r2SCANh gives Y3TaO7 (C2221) a unit cell volume of 582.1 Å³ and a number of atoms in the cell of 44.
r²SCAN predicts that ZnGeP2 (P-4m2) has a unit cell volume (Z = 1) of 79.40 Å³ and a volume per atom of 19.85 Å³.
LDA predicts that WSiGe2 (P-4m2) has a unit-cell volume (Z = 1) of 86.06 Å³ and a volume per atom of 21.51 Å³.
HSEsol predicts that MgSc2HfO6 (#148) has a unit cell volume (hexagonal axes) of 355.8 Å³ and a number of formula units Z of 3.
GGA-PBEsol gives SrRhGa (#129) a conventional cell volume (6 atoms) of 139.1 Å³.
r²SCAN gives NbVC2 (#166) a cell volume (hexagonal axes, Z = 3) of 121.3 Å³ and a volume per atom of 10.11 Å³.
r2SCAN+rVV10 predicts that GeS2 (#15) has a volume of the conventional unit cell of 839.9 Å³ and a number of atoms in the cell of 36.
GGA-PBEsol predicts that Ni5AuSn2 (#38) has a conventional cell volume (Z = 2) of 215.0 Å³.
LDA predicts that Mg2ScN (#166) has a unit cell volume (hexagonal axes) of 201.7 Å³ and a number of formula units Z of 3.
PET-OMat-S (machine-learned potential) predicts that PtNiGe (#31) has a volume of the unit cell of 172.8 Å³ and a number of formula units Z of 4.
r²SCAN gives PbIr2O6 (#162) a unit cell volume (9 atoms) of 121.8 Å³ and a volume per atom of 13.53 Å³.
SevenNet-0+D3(BJ) (machine-learned potential) gives HfP2O6F2 (#164) a unit cell volume of 147.1 Å³ and a number of formula units Z of 1.
optB88-vdW predicts that AgPbSb (F-43m) has a unit cell volume (Z = 4) of 346.0 Å³.
r²SCAN gives bcc Ru a volume of the conventional unit cell (2 atoms) of 27.97 Å³ and a volume per atom of 13.99 Å³.
GGA-PBEsol gives TiNiGeV (#31) a cell volume V (Z = 2) of 106.9 Å³.
r2SCAN+D3(BJ)+SOC predicts that Nb5W3Se8S8 (#1) has a unit cell volume of 488.0 Å³, a number of atoms in the cell of 24 and a volume per atom of 20.33 Å³.
HSE gives AgLu2AsSe2 (#119) a conventional cell volume (12 atoms) of 365.9 Å³ and a volume per atom of 30.49 Å³.
r²SCAN gives Sc3In3(NO3)2F16 (#2) a volume of the conventional unit cell of 440.7 Å³, a number of atoms in the cell of 30 and a volume per atom of 14.69 Å³.
r²SCAN predicts that Li2AgAl (#225) has a conventional cell volume of 242.1 Å³, a number of atoms in the cell of 16 and a volume per atom of 15.13 Å³.
r²SCAN gives Lu4TiSn3O14 (#166) a cell volume V (hexagonal axes, Z = 3) of 801.9 Å³ and a volume per atom of 12.15 Å³.
HSE06+D3 predicts that GeAsH (#156) has a unit-cell volume of 57.00 Å³, a number of atoms in the cell of 3 and a volume per atom of 19.00 Å³.
PBE+U gives Mg3GdNi8 (#160) a volume of the unit cell (hexagonal axes, 36 atoms) of 496.4 Å³.
GGA-PBE gives InGaN2 (#115) a volume of the unit cell of 55.25 Å³, a number of formula units Z of 1 and a volume per atom of 13.81 Å³.
GGA-PBE gives L11 PtCu a cell volume (hexagonal axes) of 84.27 Å³ and a number of atoms in the cell of 6.